crystal & symmetry & system & method & remark & result \\
\hline
La4SiSbN & Cmcm & - & r2SCAN+rVV10 & - & free-carrier plasma frequency 2.20 eV; square root of the mean-square Fermi velocity 3.17 ×10⁵ m/s; λ × ρ$_{0}$ 34.7 ×10⁻¹⁶ Ω m²; minimum plasma frequency 1.63 eV; largest intraband plasma frequency 2.51 eV; figure of merit ρλ along the optimal transport axis 28.1 ×10⁻¹⁶ Ω m² \\
AgHfSi$_{2}$O$_{7}$ & C2, No. 5 & - & DFT (r2SCAN) & - & mean Ag spin moment together with the spin it induces in its surroundings 1 Bohr magnetons \\
chalcopyrite zinc silicon diarsenide & - & antisite zinc on the silicon sublattice, in the growth that favours it most & r2SCAN with HSE06 band edges & - & formation energy for E$_{F}$ in the middle of the band gap 0.06 eV \\
Li$_{2}$LaNpF$_{8}$ & I$\bar{4}$, No. 82 & - & r2SCAN shifted to the HSE06 gap & - & long-wavelength index of refraction 1.53; optical permittivity ε$_{opt}$ 2.34; index of refraction n for 589 nm light 1.54; long-wavelength refractive-index anisotropy 0.030; 589 nm birefringence 0.033; Abbe number 65 \\
VWCr2 & F-43m & - & DFT (r2SCAN) & - & optical reflectivity R at 450 nm 58 %; optical reflectivity R at 550 nm 57 %; optical reflectivity R at 633 nm 58 %; optical reflectivity R at 650 nm 59 % \\
TaMnSi & Amm2, No. 38 & - & DFT (r2SCAN) & - & g(E$_{F}$) 0.50 per eV per atom \\
Nd$_{2}$MgCu$_{2}$ & P4/mbm, No. 127 & - & DFT (r2SCAN) & without LO-TO splitting & ω$_{max}$(Γ) 195 cm^-1 \\
BaYCuTe$_{3}$ & Cmcm, No. 63 & - & PET-OMAD-S (machine-learned potential) & - & formation energy -1.25 eV per atom \\
C9H13EuN4O9 & P-1 & 151Eu Mössbauer spectrum & r2SCAN+rVV10 & - & Eu Mössbauer isomer shift with respect to EuF$_{3}$ 0.4 mm/s \\
CaNdAlO$_{4}$ & Cmcm, No. 63 & - & DFT (r2SCAN) & - & shear modulus 108 GPa; Young modulus 269 GPa \\
AgTiPS5 & P-1 & - & r2SCAN+rVV10 & - & shear modulus 10.4 GPa; Young modulus 26.8 GPa; negative ratio of transverse to axial strain 0.29; density ρ 3.20 g/cc; bulk modulus of elasticity 18.9 GPa; A^U 3.0 \\
Y$_{2}$MoO$_{6}$ & C2/c, No. 15 & free carriers (electrons) & HSE06+SOC & The electrons are so heavy that they may hop rather than move in bands, which the calculation assumes & largest ratio of power factor to scattering time at room temperature 5.2 ×10¹⁰ W/(m K² s); largest ratio of power factor to scattering time at 600 K 6.0 ×10¹⁰ W/(m K² s) \\